crystal; symmetry; functional; result
B4Nb3; Immm; r2SCAN; "unscreened plasma energy of free electrons 5.84 eV; least unscreened plasma energy over polarisations 5.47 eV; lowest plasmon 23.01 eV; sunlight absorbed by an opaque piece 40 %; daylight through a 10 nm film 24 %; width of hyperbolic range 0.00 eV"
AsCa2MgSb; Cmc2_1; r²SCAN and r²SCAN+rVV10; "electronic permittivity 8.41; ionic permittivity 6.28; refractive index 2.90; birefringence 0.018; reflectance below the gap 0.237; electronic polarisability 23.5 Å³ per formula unit"